Calculated properties

We ran PET-OMAD-S (machine-learned potential) on TaPb2CGe2 (P3m1) (remark: doubtful: it relaxed to a cell whose proportions differ from the given one's by over 8%) and found that its unit cell volume is 128.7 Å³, its number of atoms in the cell is 6 and its volume per atom is 21.46 Å³.
When Ga8SiO14 (Pmc21) is calculated with r2SCAN meta-GGA, the volume of the unit cell (Z = 2) is 577.3 Å³.
When ScTi7 (P-6m2) is calculated with r2SCAN meta-GGA, the unit-cell volume is 144.2 Å³ and the number of atoms in the cell is 8.
We ran GGA-PBE on NbW7 (Im-3m) and found that its unit cell volume (16 atoms) is 260.7 Å³ and its volume per atom is 16.29 Å³.
When chalcopyrite MgSiP2 (I-42d) is calculated with r2SCAN+D3, the conventional cell volume is 328.8 Å³, the number of atoms in the cell is 16 and the volume per atom is 20.55 Å³.
When AlGa7P2As6 (Cm) is calculated with PET-OMAD-S (machine-learned potential), the unit cell volume (32 atoms) is 705.9 Å³.
When Y2Al3BN6 (Cm) is calculated with GGA-PBEsol, the unit-cell volume (Z = 2) is 279.5 Å³ and the volume per atom is 11.65 Å³.
We ran DFT-LDA on B2 VRu (Pm-3m) and found that its volume of the unit cell (2 atoms) is 25.65 Å³ and its volume per atom is 12.82 Å³.
When Ti3InB (Pm-3m) is calculated with PET-MAD-S 1.6 (machine-learned potential), the volume of the conventional unit cell is 80.25 Å³, the number of formula units Z is 1 and the volume per atom is 16.05 Å³.
We ran rev-vdW-DF2 on OsO4 (C2/c) and found that its cell volume V (20 atoms) is 324.0 Å³.
When gamma-LiAlO2 is calculated with GGA-PBE, the unit cell volume (16 atoms) is 171.8 Å³ and the volume per atom is 10.74 Å³.
When 2H-AuAlO2 (P63/mmc) is calculated with GGA-PBEsol, the volume of the conventional unit cell (8 atoms) is 88.54 Å³.
We ran MACE-MPA-0 (machine-learned potential) on ZrFeH2 (Cmcm) and found that its unit-cell volume is 144.5 Å³ and its number of atoms in the cell is 16.
We ran SevenNet-l3i5+D3(BJ) (machine-learned potential) on Y3AlN4 (R-3m) and found that its unit-cell volume (hexagonal axes) is 310.7 Å³, its number of formula units Z is 3 and its volume per atom is 12.95 Å³.
We ran PET-OMat-S (machine-learned potential) on Cu2ZnPbS4 (Pmn21) and found that its volume of the unit cell (16 atoms) is 338.3 Å³.
We ran r2SCAN meta-GGA on Lu2YCu (P4/mmm) and found that its conventional cell volume is 101.2 Å³ and its number of formula units Z is 1.
When NiV2 (Fm-3m) is calculated with LAK, the conventional cell volume is 178.1 Å³ and the number of formula units Z is 4.
We ran r2SCAN+rVV10 on Zn4PF5 (P1) and found that its cell volume is 1040 Å³ and its number of atoms in the cell is 80.
When VCl2·H2O (Cmcm) is calculated with r2SCAN+rVV10, the unit cell volume (Z = 4) is 395.5 Å³.
When CuAl4Si (I41/amd) is calculated with GGA-PBEsol, the volume of the unit cell (Z = 4) is 402.7 Å³ and the volume per atom is 16.78 Å³.
We ran GGA-PBE on ordered SiTe0.5S1.5 (C2) and found that its volume of the unit cell is 318.0 Å³ and its number of atoms in the cell is 12.
When LaNiRuSn2 (I-4m2) is calculated with TM, the cell volume is 211.0 Å³, the number of atoms in the cell is 10 and the volume per atom is 21.10 Å³.
We ran GGA-PBEsol on Ti2RuAl (Fm-3m) and found that its cell volume (Z = 4) is 238.0 Å³ and its volume per atom is 14.88 Å³.
When In3AlP3As (Amm2) is calculated with PET-OMat-S (machine-learned potential), the unit-cell volume (16 atoms) is 330.9 Å³.
We ran r2SCAN meta-GGA on LaRh2Ga (R-3m) and found that its unit cell volume (hexagonal axes, 12 atoms) is 235.6 Å³.
We ran SevenNet-0 (machine-learned potential) on HfZr4C2P3 (R-3m) and found that its volume of the conventional unit cell (hexagonal axes) is 486.4 Å³ and its number of formula units Z is 3.
When In4GaAlN3As3 (Cm) is calculated with GGA-PBEsol, the conventional cell volume is 464.7 Å³ and the number of atoms in the cell is 24.
We ran r2SCAN meta-GGA on W6Ge (C2/m) and found that its unit cell volume (14 atoms) is 218.8 Å³.
We ran r2SCAN meta-GGA on Zr2NiPt (Amm2) and found that its unit cell volume is 143.8 Å³ and its number of formula units Z is 2.
We ran SevenNet-l3i5 (machine-learned potential) on Sr2ScRuO6 (R-3) and found that its unit-cell volume (hexagonal axes) is 392.7 Å³ and its number of atoms in the cell is 30.
We ran PET-MAD-S 1.6 (machine-learned potential) on Cd3ZnSeTe3 (R3m) and found that its unit cell volume (hexagonal axes, 24 atoms) is 764.5 Å³ and its volume per atom is 31.85 Å³.
We ran r2SCAN meta-GGA on HfTaTi2Si4 (Pmm2) and found that its unit cell volume is 126.1 Å³ and its number of formula units Z is 1.